Simulation summary

We ran r²SCAN+U on BaAcMnO4 in I4mm and found that its λ at the reflectance dip is 600 nm and its dip reflectance is 8 %.
We ran r²SCAN+rVV10 on Ge(OH)Br in P-1, #2 and found that its elastic shear modulus is 10 GPa and its modulus of elasticity in tension is 24 GPa.
When TmBe13 in Fm-3c is calculated with r²SCAN, the ħω_p is 4.26 eV, the RMS Fermi velocity is 6.11 ×10⁵ m/s and the ρ<sub>0</sub> × λ is 17.5 ×10⁻¹⁶ Ω m².
When O on N's site next to a vacancy of N in BN in F-43m is calculated with HSE06 (remark: O_N–v_N(-2) can rearrange into a lower defect; O_N–v_N(-2) has rearranged away from the named sites; O_N–v_N can rearrange into a lower defect; at or just beyond a band edge in HSE06), the (0/2-) transition level above the valence band is 6.13 eV and the (0/2-) transition level below the conduction band is -0.34 eV.